At the r²SCAN+rVV10 level, RbLa2CuS6 (rubidium lanthanum copper sulfide) [#12] shows a conventional cell volume of 1004 Å³ and a number of atoms in the cell of 40.

According to HSEsol, La3CuGeSe7 [#173] has a unit cell volume (Z = 2) of 598.8 Å³.